Computed values

Formula  Space group  System  Method  Remark  Result
orthorhombic VCrMn₃  #63  -  DFT-r2SCAN  -  largest sphere-integrated spin magnetic moment 3.57 Bohr magnetons
Pt2HfO6  P-31m  -  DFT-r2SCAN  -  E_f -1.6 eV atom⁻¹
cubic Co₃MnN₄  #215  -  DFT-r2SCAN  -  volume per atom 10 Å3/atom
orthorhombic RbSr₂PuO₅  #71  -  DFT-r2SCAN  -  energy offset ΔE to the next same-spin valence band 0.12 eV
WCu2Ni  Pmmm  -  DFT-PBEsol  -  volume per atom 12 Å3/atom
monoclinic Bi₄As₂Se₃S  #8  -  BEEF-vdW  -  volume per atom 29 Å3/atom
hexagonal LaAuGe  #186  -  DFT-r2SCAN  metallic, and in good metals electrons carry most of the heat  Wiedemann–Franz estimate of κe at T = 300 K 6.7 W/m·K; Pugh's ductility index (B/G) 2.01; longitudinal sound velocity 3.90 km s⁻¹; shear sound velocity 2.13 km s⁻¹; mean sound velocity vm 2.38 km s⁻¹; TD 245 K; amorphous limit of the lattice thermal conductivity 0.55 W/m·K
monoclinic Na₂SnO₃  #12  -  DFT-r2SCAN  -  electron density-of-states effective mass 0.35 mₑ; effective density of states at the conduction band edge at 300 K 5.2e+18 cm⁻³; energy separation to the next conduction band 3.84 eV; effective mass (holes) 10 mₑ; valence band DOS mass 30 mₑ; 300 K effective density of valence-band states NV 4.1e+21 cm⁻³
monoclinic KFeMo₂O₈  #15  -  r²SCAN+U shifted to the HSE06 gap  -  lowest photon energy with direct absorption coefficient α_dir ≥ 1 μm⁻¹ 4.04 eV; calculated energy difference ΔE (absorption onset minus band gap) 0.15 eV; lowest photon energy with direct absorption coefficient α_dir ≥ 10 μm⁻¹ 4.31 eV; α_direct at λ = 589 nm 0.00 per μm; ideal solar cell efficiency for a 0.5 μm thick absorber with direct absorption only 0.0 %
orthorhombic Sc₂Hf₃Co₃Cu₂Sn₂Sb₃  #44  -  r²SCANh  -  calculated smallest valence-to-conduction band separation at the same k-point 0.88 eV; crystallographic density Dx 9.06 g cm⁻³
monoclinic Ba₄Zn₂Ga₃  #12  -  DFT-r2SCAN  -  zz component of the Zn electric-field-gradient tensor in its principal axis system -2.87 ×10²¹ V/m²; ηQ(Zn) 0.45; magnitude of the Zn quadrupole coupling constant 8.46 MHz; frequency of the uppermost Zn NQR line 2.45 MHz
rhombohedral BaPd₄In₂Sn  #166  -  DFT-r2SCAN  -  zz component of the Ba electric-field-gradient tensor in its principal axis system -8.02 ×10²¹ V/m²; ηQ(Ba) 0.00; magnitude of the Ba quadrupole coupling constant 45.8 MHz; frequency of the uppermost Ba NQR line 22.9 MHz; zz component of the In electric-field-gradient tensor in its principal axis system 10.0 ×10²¹ V/m²; ηQ(In) 0.00
trigonal MgCl₂(0001)/rhombohedral CrCl₃(0001) heterostructure  -  -  r²SCAN+rVV10 with HSE06 band edges  -  VBM of MgCl₂ relative to CrCl₃ -0.544 eV; CBM of MgCl₂ relative to CrCl₃ 2.55 eV
cubic Sc₄Co₇Ge₆  #229  -  DFT-r2SCAN  -  elastic stiffness constant C11 271 GPa; elastic stiffness constant C12 79.3 GPa; elastic stiffness constant C44 105 GPa
rhombohedral PbRe₂O₆  #166  -  DFT-r2SCAN  -  elastic shear modulus 69.0 GPa; modulus of elasticity in tension 174 GPa; transverse contraction ratio 0.26; crystallographic density Dx 9.56 g cm⁻³; bulk modulus −V(∂P/∂V) 119 GPa; universal anisotropic index 2.0
leonardsenite (MgAlF₅·2H₂O)  -  -  DFT-r2SCAN  -  average Mg vibrational frequency ωav 338 cm⁻¹; average Al vibrational frequency ωav 459 cm⁻¹; average O vibrational frequency ωav 399 cm⁻¹; average H vibrational frequency ωav 1682 cm⁻¹; average F vibrational frequency ωav 331 cm⁻¹
monoclinic Ba₃Y₂Cu₂PtO₁₀  #12  -  DFT-r2SCAN  -  average linear CTE at 1000 K 12.1 ppm/K
Na2MgSi  P63/mmc  -  DFT-r2SCAN  -  E_f -0.1 eV atom⁻¹
CaNiO3  P63mc  -  r²SCAN+U  -  calculated smallest valence-to-conduction band separation at the same k-point 1.94 eV
orthorhombic SrCoO₂Br  #63  -  r²SCAN+U  -  energy above the convex hull 15 meV atom⁻¹; crystallographic density Dx 4.42 g cm⁻³
tetragonal GaAsO₄  #109  -  DFT-r2SCAN  -  mean Bader atomic volume of gallium 6.7 Å³; mean Bader atomic volume of arsenic 6.1 Å³; mean Bader atomic volume of oxygen 11.1 Å³
tetragonal Ba₃TiS₅  #140  La atom occupying a Ba lattice site (LaBa), site 8h at 0.16 0.66 0, in the growth that favours it most  r²SCAN+rVV10 with HSE06 band edges  further charges may be stable  defect formation energy ΔHD,q (q = +1, EF = EV) -1.40 eV
tetragonal Mg₃InGa₁₂  #123  -  DFT-r2SCAN  -  ε2^inter(3 eV) 6.1; ε2^inter(5 eV) 1.5
monoclinic Pb₂O₃  #14  -  GW (G0W0 from r²SCAN)  -  calculated smallest valence-to-conduction band separation at the same k-point 2.31 eV; quasiparticle renormalization factor Z at the VBM 0.75; Z_CBM 0.77; calculated Eg^SOC 2.19 eV; calculated direct band gap with SOC 2.29 eV
chrysene (C₁₈H₁₂)  -  -  HSE06+D3  -  electron band mass 1.26 mₑ
orthorhombic Ti₂VSi₃  #38  at 12 GPa  DFT-r2SCAN  -  softest optical mode frequency at q = 0 (negative if unstable) 175.9 cm⁻¹
Hf2AlN  R-3m  -  SevenNet-0 (machine-learned potential)  -  polycrystalline shear modulus in the Voigt-Reuss-Hill approximation 51.07 GPa; modulus of elasticity (Hill average) 138.0 GPa; elastic stiffness constant C11 226.3 GPa; elastic stiffness constant C12 111.5 GPa; elastic stiffness constant C13 122.7 GPa; elastic stiffness constant C33 220.8 GPa
orthorhombic BaPtS₂  #63  -  r²SCAN+SOC  The undoped crystal's own electrons and holes change the coefficient by 10 μV/K or more up to 10¹⁹ per cm³ at 300 K, up to 10²⁰ at 600 K and up to 10²⁰ at 900 K, and the second set's often at heavier doping and lower temperature too. Those values, of which some even have their sign reversed, hang on the gap, and on giving electrons and holes the same relaxation time. r2SCAN usually makes a gap too narrow. HSE06 gives these bands a gap of 0.92 eV  intrinsic Seebeck coefficient at 300 K 32 μV/K; intrinsic Seebeck coefficient at 600 K -22 μV/K; intrinsic Seebeck coefficient at 900 K -33 μV/K
cubic NiRh₄In₃  #229  -  DFT-PBEsol  -  elastic shear modulus 64 GPa; modulus of elasticity in tension 173 GPa
tetragonal Rb₄TlF₅  #79  -  DFT-r2SCAN  -  energy above the convex hull 6 meV atom⁻¹; cohesive energy (E_coh) 3.61 eV atom⁻¹; crystallographic density Dx 4.79 g cm⁻³; spin-orbit-corrected formation energy per atom -2.650 eV atom⁻¹
rhombohedral Cs₃Rb₃NiF₈  #166  -  r²SCAN+U  -  μ0M 0.065 T
orthorhombic Cs₂LiScBi₂  #72  -  r²SCAN+rVV10  -  energy above the convex hull 0.0 meV atom⁻¹; cohesive energy (E_coh) 2.83 eV atom⁻¹; crystallographic density Dx 5.33 g cm⁻³; spin-orbit-corrected formation energy per atom -0.732 eV atom⁻¹